Calculated properties

Within r²SCAN+U, Rb3Cu2NiCl9 (space group P-3m1) is found to have a spin polarization at the Fermi level of 100 %. Within r2SCAN, Y₅Ru (space group C2/m) is found to have a spin polarization at the Fermi level of -3 %. ScTi₃ (space group P6₃/mmc) was studied in r2SCAN, where its spin polarization at the Fermi level equals 1 %. Within r2SCAN, Rb₂GaNp₃O₁₂ (space group R3̄m) is found to have a spin polarization at the Fermi level of 99 %. Within r²SCAN+U, Li₂CuRhO₄ (space group P2/m) is found to have a spin polarization at the Fermi level of 100 %. Ce2Th2Te7 (space group Cm) was studied in r²SCAN+rVV10, where its spin polarization at the Fermi level equals 10 %.